Computed values

Crystal	Symmetry	System	Theory	Result
Cs2RbAg3Sb2	R-3m	-	r2SCAN+rVV10	hole mass (in the ab plane) 1.0 m_e; hole mass (along c) 0.87 m_e
monoclinic Cu3Ti(PO4)4	Pm, No. 6	-	r²SCAN	field gradient Vzz (Ti) 7.02 ×10²¹ V/m²; field gradient's asymmetry (Ti) 0.08; quadrupole coupling size (Ti) 41.9 MHz; highest NQR line (Ti) 8.98 MHz
monoclinic Ni3P2(001) surface	C2/m, No. 12	NiP termination above Ni	r²SCAN	work function 5.21 eV
monoclinic Cs2KPaSe4	P2/m, No. 10	-	HSE	theoretical band gap 2.22 eV